Computed values

r2SCAN+U predicts that CoCu₂F₆ in #12 has a volume of the conventional unit cell of 217.3 Å³ and a number of formula units Z of 2. MACE-MPA-0 (machine-learned potential) gives NiSbSc₂ in #38 a volume of the conventional unit cell (8 atoms) of 160.6 Å³.